DFT results

Cr8Ru (I4/mmm); r2SCAN; cell volume 207.9 Å³; number of atoms in the cell 18
Ba2Ir3SbO12 (C2); r2SCAN; cell volume 509.8 Å³; number of formula units Z 2; volume per atom 14.16 Å³
BeHg3S4 (P-43m); HSE06; cell volume 179.9 Å³; number of atoms in the cell 8
Tl2S (P-3m1); HSE06+D3; cell volume (Z = 1) 86.88 Å³; volume per atom 28.96 Å³
K2Li2(SeO3)(SeO4) (Pc); r2SCAN; cell volume (26 atoms) 426.1 Å³
Ir4Ni (I4/m); PBEsol; cell volume (Z = 2) 134.3 Å³
DyFe2SiC (Cmcm); r2SCAN; cell volume 270.0 Å³; number of atoms in the cell 20
KSeO2F (Pc); r2SCANh; cell volume 174.1 Å³; number of atoms in the cell 10; volume per atom 17.41 Å³
AmB6 (Pm-3m); PBE; cell volume (7 atoms) 70.63 Å³
CsCl-type ThBi; r2SCAN; cell volume 61.82 Å³; number of formula units Z 1; volume per atom 30.91 Å³
NbMo5 (C2/m); PET-OMAD-S (machine-learned potential); cell volume 187.8 Å³; number of formula units Z 2; volume per atom 15.65 Å³
Be2V(PO4)2 (P-3c1); r2SCAN+U; cell volume 265.2 Å³; number of atoms in the cell 26
La2FeTiS6 (Fm-3m); PET-OMAD-S (machine-learned potential); cell volume (Z = 4) 757.8 Å³
ZnFeCo2 (P4/mmm); SevenNet-0 (machine-learned potential); cell volume (Z = 1) 46.49 Å³
CaPtO3 (R-3); r2SCAN; cell volume (hexagonal axes) 382.2 Å³; number of atoms in the cell 30
In2Ga2SiTe4 (P-4); r2SCAN+rVV10; cell volume 562.1 Å³; number of atoms in the cell 18
Mg2V2O7 (P-1); PET-OMAD-S (machine-learned potential); cell volume 265.3 Å³; number of formula units Z 2
BaMgO2 (P4/nmm); r2SCAN+D4; cell volume (8 atoms) 119.9 Å³; volume per atom 14.99 Å³
NaZnSH (R-3m); r2SCAN; cell volume (hexagonal axes) 396.2 Å³; number of atoms in the cell 24
delta′-Ti2N; r2SCAN; cell volume (Z = 4) 150.9 Å³
Bi2SbGaTe6 (R3m); r2SCAN+D3(BJ); cell volume (hexagonal axes, Z = 3) 970.5 Å³
C6H14Cl2N2O2Pt (Pc); r2SCAN+rVV10; cell volume 534.1 Å³; number of formula units Z 2; volume per atom 9.890 Å³
Sc6MnNi (Amm2); r2SCAN; cell volume (Z = 20) 3397 Å³
Ir2CoAl3 (P4/mmm); HSE06; cell volume (Z = 1) 77.03 Å³
Rb2TeO4 (I4/mmm); PBEsol; cell volume (Z = 2) 226.0 Å³; volume per atom 16.14 Å³
Ba2AgIn2O6 (C2/m); SevenNet-l3i5 (machine-learned potential); cell volume 464.6 Å³; number of atoms in the cell 22; volume per atom 21.12 Å³
Cu3Al (Pmmm); r2SCAN; cell volume (4 atoms) 48.62 Å³
Gd2In (P63/mmc); PBEsol; cell volume (6 atoms) 165.6 Å³; volume per atom 27.61 Å³
ZrGe2O6 (C2/m); HSE06; cell volume 195.3 Å³; number of atoms in the cell 18
Mn2PCl (Cm); PBEsol; cell volume (8 atoms) 115.1 Å³; volume per atom 14.39 Å³
HfTi2S6 (P-31m); HSE06+D3(BJ); cell volume (9 atoms) 171.3 Å³; volume per atom 19.04 Å³
Mg4Co8Si16O39ClF9 (P1); r2SCAN+U+rVV10; cell volume (Z = 1) 1055 Å³